First-principles data

Within r2SCAN+rVV10, Ba2MgBi3 (space group Pnma) is found to have a ρλ along the worst axis of 220 ×10⁻¹⁶ Ω m².
C12H14CoN4O6S2 (space group P2_1/c) was studied in r2SCAN+rVV10, where its ΔHf equals -0.28 eV/atom.
Ba6PdS5 (space group C2/m) (temp. 600 K) was studied in r2SCAN+rVV10, where its lattice thermal conductivity (κl) along [100] equals 2.0 W/(m·K), its κ_lat (b axis) equals 1.9 W/(m·K) and its κ_lat (c axis) equals 2.1 W/(m·K).
Within DFT (r2SCAN), FrHS2O7 (space group P-1) is found to have a mean Bader effective charge QB of Fr of 0.96 e, a mean Bader effective charge QB of H of 0.68 e, a mean Bader effective charge QB of S of 3.96 e and a mean Bader effective charge QB of O of -1.37 e.